Computed values

simulated Ga₃InSb₄ by golden rule with model ε(q) on k·p from HSE with spin-orbit coupling, exact exchange interpolated by composition -> log₁₀ of the direct e-e-h Auger–Meitner coefficient Cn -27.51 cm⁶/s, log10 of the direct hhe Auger coefficient -27.14 cm⁶/s